We ran r²SCAN on PbCu(HF2)F4 [P-1] and found that its conventional cell volume (9 atoms) is 113.7 Å³.

When paraelectric lithium metatantalate is calculated with WC, the cell volume V (hexagonal axes, Z = 6) is 319.3 Å³.

When Ag2ZnGeS3Se [Cm] is calculated with r²SCAN, the unit-cell volume (Z = 2) is 355.2 Å³.

When InAlPAs [Pmm2] is calculated with GGA-PBEsol, the conventional cell volume is 96.09 Å³ and the number of atoms in the cell is 4.

When ordered Sr2AsCl0.2Br0.8 [R-3m] is calculated with GGA-PBE, the unit cell volume (hexagonal axes) is 2043 Å³ and the number of atoms in the cell is 60.

When BePO2F3 [I2_12_12_1] is calculated with r²SCAN, the volume of the conventional unit cell is 457.8 Å³ and the number of formula units Z is 4.

When Th3NiSi2 [Pnma] is calculated with r²SCAN, the unit cell volume is 563.0 Å³ and the number of atoms in the cell is 24.

When CdZn2O3 [P31m] is calculated with GGA-PBEsol, the unit-cell volume is 157.1 Å³ and the number of formula units Z is 2.

We ran r²SCAN on CuGaSiO4 [Imma] and found that its cell volume V is 270.8 Å³ and its number of formula units Z is 4.

We ran r²SCAN on Rb3AsSe4 [R3c] and found that its volume of the conventional unit cell (hexagonal axes, Z = 6) is 1700 Å³.

When Ba2MgBr6 [Fm-3m] is calculated with GGA-PBE, the volume of the unit cell is 1125 Å³ and the number of formula units Z is 4.

When Zr6Al2P [P-62m] is calculated with rMS-RPBEl, the cell volume is 184.7 Å³ and the number of formula units Z is 1.

We ran GGA-PBEsol on GaAl3NSb3 [Cm] and found that its unit-cell volume (16 atoms) is 370.5 Å³.

When In2AlAs3 [P-3m1] is calculated with GGA-PBEsol, the cell volume V (Z = 2) is 253.6 Å³.

We ran PET-OMat-S (machine-learned potential) on HfAl2 [P6/mmm] and found that its unit cell volume is 53.06 Å³, its number of formula units Z is 1 and its volume per atom is 17.69 Å³.

We ran MACE-MPA-0 (machine-learned potential) on Ba2ZnBi2 [Cmc2_1] and found that its unit-cell volume is 792.3 Å³ and its number of formula units Z is 4.

We ran HSE on CuAgBr2 [P-4m2] and found that its unit cell volume (4 atoms) is 108.1 Å³.

When CrNbRuSe6 [P-1] is calculated with r2SCAN+rVV10, the unit-cell volume (Z = 4) is 765.0 Å³.

When BaAg2ZrTe4 [Cmm2] is calculated with GGA-PBEsol, the unit cell volume (Z = 2) is 523.0 Å³.

When LiNbO3-type zinc tin trioxide [R3c] is calculated with GGA-PBEsol (remark: doubtful), the volume of the unit cell (hexagonal axes) is 338.7 Å³, the number of atoms in the cell is 30 and the volume per atom is 11.29 Å³.

When K3NaSe2 [P-4m2] is calculated with DFT-LDA, the cell volume is 194.0 Å³ and the number of atoms in the cell is 6.

When MoCu3 [Pmmn] is calculated with MACE-MPA-0 (machine-learned potential), the cell volume V is 104.0 Å³ and the number of atoms in the cell is 8.

When herzenbergite (stannous sulfide) is calculated with rev-vdW-DF2, the volume of the conventional unit cell (8 atoms) is 197.0 Å³ and the volume per atom is 24.62 Å³.

We ran PET-OMAD-S (machine-learned potential) on ZrSiC2 [P3m1] and found that its cell volume V is 211.1 Å³ and its number of atoms in the cell is 16.

When Sc2TaCo2 [Cmmm] is calculated with GGA-PBEsol, the cell volume is 167.0 Å³, the number of formula units Z is 2 and the volume per atom is 16.70 Å³.

We ran vdW-DF2 on 3C-carborundum and found that its cell volume (8 atoms) is 86.56 Å³ and its volume per atom is 10.82 Å³.

When C14 HfMn2 [P6_3/mmc] is calculated with MACE-MPA-0 (a learned potential that was trained on PBE), at its own relaxed structure and not DFT's, the unit cell volume (Z = 4) is 170.4 Å³ and the volume per atom is 14.20 Å³.

When La2PtSi [P21/m] is calculated with r²SCAN, the volume of the unit cell is 208.8 Å³ and the number of atoms in the cell is 8.

When Cs2AgAuTe2 [Amm2] is calculated with r²SCAN, the unit cell volume (12 atoms) is 448.0 Å³.

We ran r2SCAN+rVV10 on copper monofluoride [I4/mmm] and found that its unit cell volume is 91.35 Å³, its number of atoms in the cell is 8 and its volume per atom is 11.42 Å³.

When Heusler ZrCu2Al is calculated with GGA-PBEsol, the volume of the unit cell (16 atoms) is 235.5 Å³ and the volume per atom is 14.72 Å³.

We ran r2SCAN+rVV10 on LaSbO3 [P2_1/c] and found that its volume of the conventional unit cell is 357.2 Å³, its number of formula units Z is 4 and its volume per atom is 17.86 Å³.